Calculated properties

HSE06 gives Zn4Mg6AuCu (No. 44) a unit cell volume (24 atoms) of 420.5 Å³. PBEsol predicts that LuCuSnS3 (P21/m) has a unit cell volume (12 atoms) of 239.7 Å³. PBEsol gives TiSiGe (No. 6) a unit cell volume (Z = 2) of 88.78 Å³. OFR2 gives Sn4P5N3 (No. 146) a unit cell volume (hexagonal axes, Z = 3) of 607.5 Å³. r2SCAN gives Zr2CoRh (Pmn21) a unit cell volume (Z = 2) of 138.2 Å³. r2SCANh predicts that BaY2Se4O12 (No. 2) has a unit cell volume of 331.9 Å³ and a number of formula units Z of 1. LDA predicts that CuGaNi8La2 (No. 187) has a unit cell volume of 164.3 Å³ and a number of atoms in the cell of 12. r2SCAN predicts that ZrHf2C2N (No. 164) has a unit cell volume (6 atoms) of 74.51 Å³ and a volume per atom of 12.42 Å³.